First-principles data

Calculations on orthorhombic NaCdAs (Pca21) with r2SCAN meta-GGA yield a unit cell volume (12 atoms) of 308.6 Å³.

With DFT (PBEsol), we obtain for monoclinic Ir2PtCoSi4 (Pm) a cell volume (8 atoms) of 109.6 Å³.